Computed values

r2SCAN meta-GGA gives TlAgZn2As2Se4S2 (I222) a volume of the unit cell (Z = 4) of 1200 Å³. SevenNet-l3i5 (machine-learned potential) gives Au5Si (C2/m) a volume of the unit cell of 214.8 Å³ and a number of formula units Z of 2. DFT (PBEsol) gives VWN (P31m) a volume of the unit cell of 100.5 Å³ and a number of formula units Z of 3. DFT (PBEsol) predicts that Cd2SnSiAs4 (I-4) has a volume of the unit cell of 411.5 Å³ and a number of formula units Z of 2. r2SCAN meta-GGA predicts that SrLaTiN3 (C2/c) has a volume of the unit cell of 796.8 Å³, a number of formula units Z of 8 and a volume per atom of 16.60 Å³. PET-OMat-S (machine-learned potential) gives PdCo3 (P-6m2) a volume of the unit cell (4 atoms) of 48.58 Å³ and a volume per atom of 12.15 Å³. r2SCAN+D4 predicts that Zn2SiO4 (Cmc21) has a volume of the unit cell (Z = 4) of 248.3 Å³ and a volume per atom of 8.866 Å³. r2SCAN+U+rVV10 predicts that CoBO3 (R-3c) has a volume of the unit cell (hexagonal axes) of 233.1 Å³ and a number of atoms in the cell of 30. DFT (PBEsol) gives NbNi2Al (P63/mmc) a volume of the unit cell of 106.1 Å³ and a number of atoms in the cell of 8. HSE06 hybrid DFT gives Au3Ag (Pmm2) a volume of the unit cell of 70.46 Å³ and a number of atoms in the cell of 4. r2SCAN meta-GGA predicts that Mo2CrAl3Ge3 (Fdd2) has a volume of the unit cell (72 atoms) of 1066 Å³. SevenNet-l3i5 (machine-learned potential) gives C15 HfZn2 a volume of the unit cell of 398.3 Å³, a number of formula units Z of 8 and a volume per atom of 16.59 Å³. PBE+U gives BaSrCr2O6 (P63/mmc) a volume of the unit cell of 257.0 Å³, a number of formula units Z of 2 and a volume per atom of 12.85 Å³. PET-MAD-S 1.6 (machine-learned potential) gives Na2F3 (R-3c) a volume of the unit cell (hexagonal axes) of 407.4 Å³ and a number of atoms in the cell of 30. r2SCAN+rVV10 predicts that Rb3Dy3ZrS8 (R-3m) has a volume of the unit cell (hexagonal axes, 45 atoms) of 1251 Å³. r2SCAN+rVV10 gives KLiSnTe2 (Pnma) a volume of the unit cell (Z = 4) of 656.8 Å³. DFT (PBEsol) predicts that GeSi2O6 (C2) has a volume of the unit cell of 235.2 Å³ and a number of formula units Z of 2. MACE-MPA-0 (machine-learned potential) gives IrAgRuAl9 (P4mm) a volume of the unit cell of 179.0 Å³ and a number of formula units Z of 1. r2SCAN+rVV10 gives CsSc12Si2Te12 (P-3m1) a volume of the unit cell of 694.4 Å³ and a number of formula units Z of 1. r2SCAN+D3(BJ) predicts that NbSnS4 (P2/m) has a volume of the unit cell (6 atoms) of 130.8 Å³. r2SCAN meta-GGA gives LaRh2B2 (Fddd) a volume of the unit cell (40 atoms) of 604.0 Å³. DFT-LDA predicts that TaNb2N3 (Immm) has a volume of the unit cell of 124.3 Å³ and a number of formula units Z of 2. r2SCAN meta-GGA predicts that BaRe2B6 (Immm) has a volume of the unit cell (Z = 2) of 194.2 Å³. DFT (PBE) predicts that TiTa2N3 (P-6m2) has a volume of the unit cell of 63.64 Å³, a number of atoms in the cell of 6 and a volume per atom of 10.61 Å³.